Calculated properties

Compound & Symmetry & Case & Method & Result \\
\hline
B$_6$O$_{12}$SZn$_4$ & I$\bar{4}$3m & S 2p3/2 core electrons & HSE06 hybrid DFT & binding energy below the valence band edge 159.61 eV \\
C$_{10}$H$_{10}$N$_4$NiS$_4$ & C2/c & - & r2SCAN+rVV10 & average Bader volume of Ni 12.9 Å^3; average Bader volume of C 9.4 Å^3; average Bader volume of N 17.4 Å^3; average Bader volume of H 6.2 Å^3; average Bader volume of S 26.8 Å^3 \\